Task: estimate the r2SCAN + SOC result for BaHfN2 in P4/nmm.
Answer: undoped a-axis Seebeck coefficient at 900 K -403 μV/K

Q: What does r2SCAN + SOC give for triclinic SrWN3 in P1, no. 1 (remark: The undoped crystal's own electrons and holes change the coefficient by 10 μV/K or more up to 10¹⁸ per cm³ at 900 K, and the second set's often at heavier doping and lower temperature too. Those values hang on the gap, and on giving electrons and holes the same relaxation time. r2SCAN usually makes a gap too narrow. HSE06 gives these bands a gap of 1.92 eV)?
A: The thermopower S (undoped, T = 600 K) is -361 μV/K and the thermopower S (undoped, T = 900 K) is -345 μV/K.

Q: What does r2SCAN + SOC give for CuPS3 in P42/mnm (remark: The undoped crystal's own electrons and holes change the coefficient by 10 μV/K or more up to 10¹⁸ per cm³ at 900 K, and the second set's often at heavier doping and lower temperature too. Those values hang on the gap, and on giving electrons and holes the same relaxation time. r2SCAN usually makes a gap too narrow)?
A: The thermopower S (undoped, T = 900 K) is 181 μV/K.

Task: estimate the r2SCAN + SOC result for Sr2ZnSbP in P21/m (remark: The undoped crystal's own electrons and holes change the coefficient by 10 μV/K or more up to 10¹⁸ per cm³ at 900 K, and the second set's often at heavier doping and lower temperature too. Those values hang on the gap, and on giving electrons and holes the same relaxation time. r2SCAN usually makes a gap too narrow. HSE06 gives these bands a gap of 0.97 eV).
Answer: intrinsic thermopower along the most conductive direction at 600 K 417 μV/K and intrinsic thermopower along the most conductive direction at 900 K 280 μV/K

Task: estimate the HSE06 + SOC result for monoclinic SrCuSbTe3 in P21/m, no. 11.
Answer: thermopower S (undoped, T = 600 K) -384 μV/K and thermopower S (undoped, T = 900 K) -238 μV/K

Q: What does r2SCAN + SOC give for orthorhombic Ba5Sb4 in Cmce, no. 64 (remark: The undoped crystal's own electrons and holes change the coefficient by 10 μV/K or more up to 10¹⁹ per cm³ at 600 K and up to 10²⁰ at 900 K, and the second set's often at heavier doping and lower temperature too. Those values hang on the gap, and on giving electrons and holes the same relaxation time. r2SCAN usually makes a gap too narrow. HSE06 gives these bands a gap of 0.69 eV)?
A: The undoped a-axis Seebeck coefficient at 300 K is 312 μV/K, the undoped a-axis Seebeck coefficient at 600 K is 191 μV/K, the undoped a-axis Seebeck coefficient at 900 K is 189 μV/K, the Seebeck tensor component Sbb at 300 K without doping is 240 μV/K, the Seebeck tensor component Sbb at 600 K without doping is 75 μV/K and the Seebeck tensor component Sbb at 900 K without doping is 1 μV/K.

Q: What does r2SCAN + SOC give for monoclinic CuInMo2O8 in C2/c, no. 15 (remark: The undoped crystal's own electrons and holes change the coefficient by 10 μV/K or more up to 10¹⁹ per cm³ at 600 K and up to 10²⁰ at 900 K, and the second set's often at heavier doping and lower temperature too. Those values, of which some even have their sign reversed, hang on the gap, and on giving electrons and holes the same relaxation time. r2SCAN usually makes a gap too narrow. HSE06 gives these bands a gap of 1.18 eV)?
A: The undoped Seebeck coefficient along the third-best conducting direction at 300 K is -21 μV/K, the undoped Seebeck coefficient along the third-best conducting direction at 600 K is -14 μV/K and the undoped Seebeck coefficient along the third-best conducting direction at 900 K is -28 μV/K.

Task: estimate the r2SCAN + SOC result for tetragonal LaCuOSe in P4/nmm, no. 129.
Answer: undoped a-axis Seebeck coefficient at 900 K -367 μV/K

Task: estimate the r2SCAN + SOC result for Ba2PdO3 in Immm (remark: The undoped crystal's own electrons and holes change the coefficient by 10 μV/K or more up to 10¹⁸ per cm³ at 300 K, up to 10²⁰ at 600 K and up to 10²⁰ at 900 K, and the second set's often at heavier doping and lower temperature too. Those values, of which some even have their sign reversed, hang on the gap, and on giving electrons and holes the same relaxation time. r2SCAN usually makes a gap too narrow. HSE06 gives these bands a gap of 1.70 eV).
Answer: undoped a-axis Seebeck coefficient at 300 K 451 μV/K, undoped a-axis Seebeck coefficient at 600 K 267 μV/K, undoped a-axis Seebeck coefficient at 900 K 204 μV/K, Seebeck tensor component Sbb at 300 K without doping -445 μV/K, Seebeck tensor component Sbb at 600 K without doping -291 μV/K and Seebeck tensor component Sbb at 900 K without doping -232 μV/K

Q: What does r2SCAN + SOC give for hexagonal YbHgSn in P63mc, no. 186 (remark: The undoped crystal's own electrons and holes change the coefficient by 10 μV/K or more up to 10²¹ per cm³ at 300 K, up to 10²¹ at 600 K and up to 10²¹ at 900 K, and the second set's often at heavier doping and lower temperature too. Those values, of which some even have their sign reversed, hang on the overlap, and on giving electrons and holes the same relaxation time. r2SCAN can close a real gap)?
A: The undoped a-axis Seebeck coefficient at 300 K is -55 μV/K, the undoped a-axis Seebeck coefficient at 600 K is -70 μV/K, the undoped a-axis Seebeck coefficient at 900 K is -74 μV/K, the thermopower S (undoped, c direction, 300 K) is -40 μV/K, the thermopower S (undoped, c direction, 600 K) is -70 μV/K and the thermopower S (undoped, c direction, 900 K) is -80 μV/K.

Q: What does HSE06 + SOC give for Cu2CdSiTe2S2 in Fmm2?
A: The thermopower S (undoped, T = 600 K) is -428 μV/K and the thermopower S (undoped, T = 900 K) is -296 μV/K.

Task: estimate the r2SCAN + SOC result for ZnGa2Te3S in P1.
Answer: intrinsic thermopower along the most conductive direction at 900 K -278 μV/K, Seebeck coefficient S of the undoped material at 900 K along the axis of second-highest conductivity -325 μV/K and undoped Seebeck coefficient along the third-best conducting direction at 900 K -538 μV/K

Q: What does r2SCAN + SOC give for AgBiIn4S8 in R3m (remark: The undoped crystal's own electrons and holes change the coefficient by 10 μV/K or more up to 10¹⁸ per cm³ at 300 K, up to 10¹⁹ at 600 K and up to 10²⁰ at 900 K, and the second set's often at heavier doping and lower temperature too. Those values, of which some even have their sign reversed, hang on the gap, and on giving electrons and holes the same relaxation time. r2SCAN usually makes a gap too narrow. HSE06 gives these bands a gap of 0.66 eV)?
A: The thermopower S (undoped, T = 300 K) is -336 μV/K, the thermopower S (undoped, T = 600 K) is -184 μV/K and the thermopower S (undoped, T = 900 K) is -146 μV/K.

Task: estimate the r2SCAN + SOC result for orthorhombic Ag2CdSnTe2Se2 in Fmm2, no. 42 (remark: The undoped crystal's own electrons and holes change the coefficient by 10 μV/K or more up to 10¹⁹ per cm³ at 300 K, up to 10²⁰ at 600 K and up to 10²⁰ at 900 K, and the second set's often at heavier doping and lower temperature too. Those values, of which some even have their sign reversed, hang on the gap, and on giving electrons and holes the same relaxation time. r2SCAN usually makes a gap too narrow. HSE06 gives these bands a gap of 0.35 eV).
Answer: undoped a-axis Seebeck coefficient at 300 K 25 μV/K, undoped a-axis Seebeck coefficient at 600 K 54 μV/K, undoped a-axis Seebeck coefficient at 900 K 65 μV/K, Seebeck tensor component Sbb at 300 K without doping -113 μV/K, Seebeck tensor component Sbb at 600 K without doping -140 μV/K and Seebeck tensor component Sbb at 900 K without doping -162 μV/K

Q: What does r2SCAN + SOC give for rhombohedral Sb8Te9 in R-3m, no. 166 (remark: The undoped crystal's own electrons and holes change the coefficient by 10 μV/K or more up to 10¹⁹ per cm³ at 300 K, up to 10²⁰ at 600 K and up to 10²⁰ at 900 K, and the second set's often at heavier doping and lower temperature too. Those values, of which some even have their sign reversed, hang on the overlap, and on giving electrons and holes the same relaxation time. r2SCAN can close a real gap. HSE06 gives these bands no gap)?
A: The undoped a-axis Seebeck coefficient at 300 K is 54 μV/K.

Task: estimate the r2SCAN + SOC result for tetragonal CsAuI3 perovskite in I4/mmm, no. 139 (remark: The undoped crystal's own electrons and holes change the coefficient by 10 μV/K or more up to 10¹⁹ per cm³ at 600 K and up to 10¹⁹ at 900 K, and the second set's often at heavier doping and lower temperature too. Those values, of which some even have their sign reversed, hang on the gap, and on giving electrons and holes the same relaxation time. r2SCAN usually makes a gap too narrow. HSE06 gives these bands a gap of 0.73 eV).
Answer: undoped a-axis Seebeck coefficient at 300 K -61 μV/K, undoped a-axis Seebeck coefficient at 600 K -65 μV/K, undoped a-axis Seebeck coefficient at 900 K -75 μV/K, thermopower S (undoped, c direction, 300 K) 891 μV/K, thermopower S (undoped, c direction, 600 K) 569 μV/K and thermopower S (undoped, c direction, 900 K) 429 μV/K

Task: estimate the r2SCAN + SOC result for hexagonal BaCaAs2 in P-62m, no. 189 (remark: The undoped crystal's own electrons and holes change the coefficient by 10 μV/K or more up to 10¹⁹ per cm³ at 300 K, up to 10²⁰ at 600 K and up to 10²⁰ at 900 K, and the second set's often at heavier doping and lower temperature too. Those values, of which some even have their sign reversed, hang on the gap, and on giving electrons and holes the same relaxation time. r2SCAN usually makes a gap too narrow. HSE06 gives these bands a gap of 0.46 eV).
Answer: undoped a-axis Seebeck coefficient at 300 K 317 μV/K, undoped a-axis Seebeck coefficient at 600 K 285 μV/K, undoped a-axis Seebeck coefficient at 900 K 272 μV/K, thermopower S (undoped, c direction, 300 K) -370 μV/K, thermopower S (undoped, c direction, 600 K) -280 μV/K and thermopower S (undoped, c direction, 900 K) -237 μV/K

Task: estimate the r2SCAN + SOC result for monoclinic Sr3Ge2N2 in P21/m, no. 11 (remark: The undoped crystal's own electrons and holes change the coefficient by 10 μV/K or more up to 10²¹ per cm³ at 300 K, up to 10²¹ at 600 K and up to 10²¹ at 900 K, and the second set's often at heavier doping and lower temperature too. Those values, of which some even have their sign reversed, hang on the overlap, and on giving electrons and holes the same relaxation time. r2SCAN can close a real gap. HSE06 gives these bands no gap).
Answer: intrinsic thermopower along the most conductive direction at 300 K -3 μV/K, intrinsic thermopower along the most conductive direction at 600 K -7 μV/K, intrinsic thermopower along the most conductive direction at 900 K -12 μV/K, Seebeck coefficient S of the undoped material at 300 K along the axis of second-highest conductivity 3 μV/K, Seebeck coefficient S of the undoped material at 600 K along the axis of second-highest conductivity 5 μV/K and Seebeck coefficient S of the undoped material at 900 K along the axis of second-highest conductivity 6 μV/K

Task: estimate the HSE06 + SOC result for triclinic Ge7Si25 in P1, no. 1.
Answer: thermopower S (undoped, T = 600 K) -1 μV/K and thermopower S (undoped, T = 900 K) 11 μV/K

Q: What does r2SCAN + SOC give for orthorhombic SnB2S4 in Cccm, no. 66?
A: The thermopower S (undoped, T = 900 K) is 308 μV/K.

Task: estimate the r2SCAN + SOC result for hexagonal PrAuGe in P63mc, no. 186 (remark: The undoped crystal's own electrons and holes change the coefficient by 10 μV/K or more up to 10²¹ per cm³ at 300 K, up to 10²¹ at 600 K and up to 10²¹ at 900 K, and the second set's often at heavier doping and lower temperature too. Those values, of which some even have their sign reversed, hang on the overlap, and on giving electrons and holes the same relaxation time. r2SCAN can close a real gap. In the DFT code and without spin-orbit coupling, HSE06 gives these bands no gap).
Answer: undoped a-axis Seebeck coefficient at 300 K -3 μV/K, undoped a-axis Seebeck coefficient at 600 K -3 μV/K, undoped a-axis Seebeck coefficient at 900 K 0 μV/K, thermopower S (undoped, c direction, 300 K) -27 μV/K, thermopower S (undoped, c direction, 600 K) -64 μV/K and thermopower S (undoped, c direction, 900 K) -90 μV/K

Task: estimate the HSE06 + SOC result for orthorhombic Ca3Ga5 in Cmcm, no. 63.
Answer: thermopower S (undoped, T = 600 K) 12 μV/K and thermopower S (undoped, T = 900 K) 18 μV/K

Q: What does HSE06 + SOC give for RbInTe2 in I4/mcm?
A: The thermopower S (undoped, T = 900 K) is -511 μV/K.

Task: estimate the HSE06 + SOC result for monoclinic Ca4Te2SeS in P2/m, no. 10.
Answer: intrinsic thermopower along the most conductive direction at 900 K -108 μV/K, Seebeck coefficient S of the undoped material at 900 K along the axis of second-highest conductivity -146 μV/K and undoped Seebeck coefficient along the third-best conducting direction at 900 K -761 μV/K